Simulation summary

With DFT (r2SCAN), we obtain for BaAg2Al6 in #123 a width of the energy range where the principal components of Re ε differ in sign of 0.26 eV and an average interband ε₂ between 800 and 2500 nm of 49.
Calculations on Sr2Pd6Ge in #164 with DFT (r2SCAN) yield a width of the energy range where the principal components of Re ε differ in sign of 0.00 eV and an average interband ε₂ between 800 and 2500 nm of 26.
With DFT (r2SCAN), we obtain for Sr2Ga3Ge in Pmm2 a width of the energy range where the principal components of Re ε differ in sign of 0.00 eV and an average interband ε₂ between 800 and 2500 nm of 9.9.
Calculations on Mg5Ir2Cu in #55 with DFT (r2SCAN) yield a width of the energy range where the principal components of Re ε differ in sign of 0.00 eV and an average interband ε₂ between 800 and 2500 nm of 59.
With DFT (r2SCAN), we obtain for Y5Ag4Zn in #123 a width of the energy range where the principal components of Re ε differ in sign of 0.00 eV and an average interband ε₂ between 800 and 2500 nm of 32.
With DFT (r2SCAN), we obtain for BaSr3Al8 in P3m1 a width of the energy range where the principal components of Re ε differ in sign of 0.00 eV and an average interband ε₂ between 800 and 2500 nm of 42.
With DFT (r2SCAN), we obtain for Sr2InSn in P4/mmm a width of the energy range where the principal components of Re ε differ in sign of 0.00 eV and an average interband ε₂ between 800 and 2500 nm of 27.
With DFT (r2SCAN), we obtain for Sc2Pd2GaAl3 in Cm a width of the energy range where the principal components of Re ε differ in sign of 0.00 eV and an average interband ε₂ between 800 and 2500 nm of 31.
With DFT (r2SCAN), we obtain for Ba2LaAg6 in #191 a width of the energy range where the principal components of Re ε differ in sign of 0.00 eV and an average interband ε₂ between 800 and 2500 nm of 26.
Calculations on LaCo3Ge2 in #194 with DFT (r2SCAN) yield a width of the energy range where the principal components of Re ε differ in sign of 0.00 eV and an average interband ε₂ between 800 and 2500 nm of 39.
With DFT (r2SCAN), we obtain for SrCa2MgAg4 in R-3m a width of the energy range where the principal components of Re ε differ in sign of 0.00 eV and an average interband ε₂ between 800 and 2500 nm of 40.
With DFT (r2SCAN), we obtain for SrPdAlSi2 in #119 a width of the energy range where the principal components of Re ε differ in sign of 0.00 eV and an average interband ε₂ between 800 and 2500 nm of 13.
Calculations on Ti6PdSb2 in #189 with DFT (r2SCAN) yield a width of the energy range where the principal components of Re ε differ in sign of 0.00 eV and an average interband ε₂ between 800 and 2500 nm of 39.
Calculations on BiNi2Te3 in #166 with r2SCAN+rVV10 yield a width of the energy range where the principal components of Re ε differ in sign of 0.00 eV and an average interband ε₂ between 800 and 2500 nm of 35.
Calculations on Zr5Nb in #189 with DFT (r2SCAN) yield a width of the energy range where the principal components of Re ε differ in sign of 0.00 eV and an average interband ε₂ between 800 and 2500 nm of 49.
Calculations on Mg2NiIn8 in #123 with DFT (r2SCAN) yield a width of the energy range where the principal components of Re ε differ in sign of 0.00 eV and an average interband ε₂ between 800 and 2500 nm of 74.